DFT results

GGA-PBEsol gives AgLiNb2O6 (R3) a unit cell volume (hexagonal axes, Z = 3) of 342.9 Å³.
r²SCAN predicts that Ba (Im-3m) has a conventional cell volume of 130.3 Å³, a number of atoms in the cell of 2 and a volume per atom of 65.13 Å³.
r²SCAN+D3(BJ) predicts that TaNbS2Se2 (P3m1) has a volume of the conventional unit cell of 250.3 Å³ and a number of formula units Z of 2.
r²SCAN+rVV10 predicts that RbCuMn₃Te₄ (Imm2) has a unit cell volume (18 atoms) of 506.9 Å³.
GGA-PBE predicts that KCaP (P4/nmm) has a unit cell volume of 190.0 Å³, a number of atoms in the cell of 6 and a volume per atom of 31.67 Å³.
GGA-PBE predicts that Li₃Tm (Fm-3m) has a unit cell volume (16 atoms) of 363.0 Å³ and a volume per atom of 22.69 Å³.
BLYP predicts that Ta₃Mn (P4/mmm) has a conventional cell volume of 67.19 Å³ and a number of atoms in the cell of 4.
r²SCAN gives ζ′-Au₅Sn a cell volume V (hexagonal axes, Z = 3) of 331.6 Å³.
r²SCAN gives YBiW₂O₉ (C2/c) a cell volume V of 1632 Å³, a number of atoms in the cell of 104 and a volume per atom of 15.69 Å³.
r²SCAN+rVV10 predicts that BiInTe (P21/m) has a cell volume V (6 atoms) of 203.6 Å³.
r²SCAN gives Ho3Pt4Al7 (C2/m) a unit cell volume of 504.0 Å³, a number of atoms in the cell of 28 and a volume per atom of 18.00 Å³.
GGA-PBEsol gives ZrWTe8 (P422) a unit cell volume (10 atoms) of 288.7 Å³.